First-principles data

TiAu4 intermetallic (I4/m, tetragonal) by DFT (PBEsol) -> unit cell volume 165.2 Å³, number of formula units Z 2, volume per atom 16.52 Å³
Ag2CrF6 (C2/m) by r2SCAN+U -> unit cell volume (18 atoms) 247.3 Å³, volume per atom 13.74 Å³